{"formula": "TlRbI2", "sg": "P4/mmm", "xc": "r²SCAN+rVV10", "ground-state exciton binding energy including lattice screening [eV]": 0.0926, "radius of the lowest-energy exciton including ionic screening [Å]": 11.4, "90th-percentile phonon energy weighted by contribution to ionic screening [meV]": 14, "relative reduction in the lowest exciton's binding energy due to phonon screening [%]": 44, "binding energy of the direct exciton normalized to the energy of the highest-lying polar phonon modes": 6.77}